* MnAl2Te4 (space group I-42m): r2SCAN+rVV10 and PBEsol+U vibrational frequency with the highest IR intensity 272 cm⁻¹, IR intensity of the most intense mode 1120 km/mol, ΣI_IR 1794 km/mol, maximum polar LO phonon wavenumber 370 cm⁻¹
* wurtzite-derived CdGeN2: DFT (r2SCAN) vibrational frequency with the highest IR intensity 564 cm⁻¹, IR intensity of the most intense mode 746 km/mol, ΣI_IR 3841 km/mol, maximum polar LO phonon wavenumber 827 cm⁻¹
* CaZr4(PO4)6 (space group R-3, No. 148): DFT (r2SCAN) vibrational frequency with the highest IR intensity 967 cm⁻¹, IR intensity of the most intense mode 9654 km/mol, ΣI_IR 41618 km/mol, maximum polar LO phonon wavenumber 1252 cm⁻¹
* SrCa3Se4 (space group Cmmm, No. 65): r2SCAN+rVV10 and r2SCAN vibrational frequency with the highest IR intensity 172 cm⁻¹, IR intensity of the most intense mode 612 km/mol, ΣI_IR 2184 km/mol, maximum polar LO phonon wavenumber 262 cm⁻¹
* FeRuO4 (space group P21/c): r2SCAN+U and HSE06 vibrational frequency with the highest IR intensity 546 cm⁻¹, IR intensity of the most intense mode 2673 km/mol, ΣI_IR 13347 km/mol, maximum polar LO phonon wavenumber 781 cm⁻¹
* BaCaZnF6 (space group Imma, No. 74): DFT (r2SCAN) vibrational frequency with the highest IR intensity 189 cm⁻¹, IR intensity of the most intense mode 321 km/mol, ΣI_IR 2158 km/mol, maximum polar LO phonon wavenumber 481 cm⁻¹
* TaVO4 (space group I41md, No. 109): PBEsol+U vibrational frequency with the highest IR intensity 499 cm⁻¹, IR intensity of the most intense mode 2456 km/mol, ΣI_IR 8958 km/mol, maximum polar LO phonon wavenumber 758 cm⁻¹
* Ba3Ga4O9 (space group P-1, No. 2): DFT (r2SCAN) vibrational frequency with the highest IR intensity 624 cm⁻¹, IR intensity of the most intense mode 825 km/mol, ΣI_IR 8665 km/mol, maximum polar LO phonon wavenumber 760 cm⁻¹
* CaSb2F12 (space group C2, No. 5): r2SCAN+rVV10 and r2SCAN vibrational frequency with the highest IR intensity 583 cm⁻¹, IR intensity of the most intense mode 517 km/mol, ΣI_IR 2952 km/mol, maximum polar LO phonon wavenumber 724 cm⁻¹
* LiClO4·H2O (space group C2/c, No. 15): DFT (r2SCAN) vibrational frequency with the highest IR intensity 3679 cm⁻¹, IR intensity of the most intense mode 556 km/mol, ΣI_IR 4887 km/mol, maximum polar LO phonon wavenumber 3706 cm⁻¹
* chalcopyrite BeGeP2: DFT (r2SCAN) vibrational frequency with the highest IR intensity 579 cm⁻¹, IR intensity of the most intense mode 370 km/mol, ΣI_IR 913 km/mol, maximum polar LO phonon wavenumber 616 cm⁻¹
* perovskite NdRhO3 (space group Pnma, No. 62): DFT (r2SCAN) vibrational frequency with the highest IR intensity 561 cm⁻¹, IR intensity of the most intense mode 748 km/mol, ΣI_IR 3417 km/mol, maximum polar LO phonon wavenumber 628 cm⁻¹
* BaSrMgBi2 (space group Cmc21): r2SCAN+rVV10 and r2SCAN vibrational frequency with the highest IR intensity 120 cm⁻¹, IR intensity of the most intense mode 174 km/mol, ΣI_IR 903 km/mol, maximum polar LO phonon wavenumber 239 cm⁻¹
* Sr2PbO4-type Mn2GeO4: r2SCAN+U and HSE06 vibrational frequency with the highest IR intensity 332 cm⁻¹, IR intensity of the most intense mode 1622 km/mol, ΣI_IR 4799 km/mol, maximum polar LO phonon wavenumber 682 cm⁻¹
* Al2GeO4(OH)2 (space group C2/c, No. 15): DFT (r2SCAN) vibrational frequency with the highest IR intensity 3703 cm⁻¹, IR intensity of the most intense mode 1453 km/mol, ΣI_IR 8452 km/mol, maximum polar LO phonon wavenumber 3738 cm⁻¹
* SrGeOS (space group Pbcm, No. 57): DFT (r2SCAN) vibrational frequency with the highest IR intensity 463 cm⁻¹, IR intensity of the most intense mode 727 km/mol, ΣI_IR 2300 km/mol, maximum polar LO phonon wavenumber 647 cm⁻¹
* Li4GeS4 (space group Pnma): DFT (r2SCAN) vibrational frequency with the highest IR intensity 326 cm⁻¹, IR intensity of the most intense mode 499 km/mol, ΣI_IR 3465 km/mol, maximum polar LO phonon wavenumber 487 cm⁻¹
* BaCu(CO3)F2 (space group Pbcm, No. 57): r2SCAN and HSE06 vibrational frequency with the highest IR intensity 1502 cm⁻¹, IR intensity of the most intense mode 1362 km/mol, ΣI_IR 4249 km/mol, maximum polar LO phonon wavenumber 1584 cm⁻¹
* AlPO4 (space group C2, No. 5): DFT (r2SCAN) vibrational frequency with the highest IR intensity 1120 cm⁻¹, IR intensity of the most intense mode 677 km/mol, ΣI_IR 4368 km/mol, maximum polar LO phonon wavenumber 1266 cm⁻¹
* Sb8Se3S9 (space group P-1, No. 2): r2SCAN+rVV10 and r2SCAN vibrational frequency with the highest IR intensity 95 cm⁻¹, IR intensity of the most intense mode 2614 km/mol, ΣI_IR 14941 km/mol, maximum polar LO phonon wavenumber 336 cm⁻¹
* Ba2YCr3O7 (space group Pmmm, No. 47): r2SCAN+U and HSE06 vibrational frequency with the highest IR intensity 342 cm⁻¹, IR intensity of the most intense mode 2136 km/mol, ΣI_IR 13694 km/mol, maximum polar LO phonon wavenumber 687 cm⁻¹
* LiCa2SiN3 (space group P21/c): DFT (r2SCAN) vibrational frequency with the highest IR intensity 636 cm⁻¹, IR intensity of the most intense mode 651 km/mol, ΣI_IR 6463 km/mol, maximum polar LO phonon wavenumber 950 cm⁻¹
* Ag3PdF7 (space group Cm, No. 8): DFT (r2SCAN) vibrational frequency with the highest IR intensity 553 cm⁻¹, IR intensity of the most intense mode 416 km/mol, ΣI_IR 1801 km/mol, maximum polar LO phonon wavenumber 578 cm⁻¹
* Na2UTe2O10 (space group C2/m, No. 12): DFT (r2SCAN) vibrational frequency with the highest IR intensity 434 cm⁻¹, IR intensity of the most intense mode 1820 km/mol, ΣI_IR 9688 km/mol, maximum polar LO phonon wavenumber 896 cm⁻¹